DFT results

MACE-MPA-0 (machine-learned potential) gives Ga2AlP2As (P3m1) a lowest optical phonon frequency at Γ (imaginary shown as negative) of 72.98 1/cm.
PBEsol gives SnGeO4 (Cmmm) a lowest optical phonon frequency at Γ (imaginary shown as negative) of 116.3 1/cm, a Tr(κL)/3 at 300 K of 29.92 W/m·K and a κl,avg (300 K, no isotope scattering) of 31.05 W/m·K.
PET-OMat-S (machine-learned potential) gives CsCl-type IrAl (-1% biaxial strain parallel to (001)) a lowest optical phonon frequency at Γ (imaginary shown as negative) of 282.5 1/cm.
PBEsol gives LiBGeO4 (I-4) a lowest optical phonon frequency at Γ (imaginary shown as negative) of 230.9 1/cm, a Tr(κL)/3 at 300 K of 19.43 W/m·K, a phonon thermal conductivity κph in the plane normal to c at 300 K of 19.64 W/m·K, a lattice thermal conductivity κL along c at 300 K of 19.00 W/m·K and a κl,avg (300 K, no isotope scattering) of 20.19 W/m·K.